First-principles data

Formula, Symmetry, Theory, n_max at 1310 nm
MgAl2GeN4, Pmn21, "r²SCAN with the gap of HSE06, with independent particles", 2.06